Computed values

r2SCAN+rVV10 with HSE06 band edges predicts that BaSe (100) [Fm-3m] on MgSe2 (100) [Pa-3] has a valence offset (film less substrate) of -0.273 eV and a conduction offset (film less substrate) of -0.271 eV. r2SCAN+rVV10 with HSE06 band edges gives SrMg2Sb2 (0001) [P-3m1] on Ge (111) [Fd-3m] a valence offset (film less substrate) of -0.222 eV and a conduction offset (film less substrate) of 0.402 eV.